DFT results

LDA run on Ge2PdPtSe2 (P21) finished: unit-cell volume (Z = 2) = 213.8 Å³, volume per atom = 17.82 Å³
r²SCAN run on Cs2PSbZn2 (Pmmn) finished: conventional cell volume = 388.3 Å³, number of formula units Z = 2
HSE12s run on LaLuSSe (Cm) finished: conventional cell volume = 189.7 Å³, number of formula units Z = 2
HSE06 run on Br6InPbSc (P312) finished: conventional cell volume (Z = 1) = 339.7 Å³, volume per atom = 37.75 Å³
HSEsol run on KNa2Sb3Zn3 (Cm) finished: cell volume V (Z = 2) = 512.3 Å³
LDA run on Al2CuRh3 (P3m1) finished: cell volume (6 atoms) = 78.70 Å³
GFN1-xTB (tight binding) run on NbS2 (P63mc) finished: volume of the unit cell = 93.57 Å³, number of formula units Z = 2, volume per atom = 15.60 Å³
r²SCAN run on MgCd3Te4 (R3m) finished: unit-cell volume (hexagonal axes) = 836.9 Å³, number of formula units Z = 3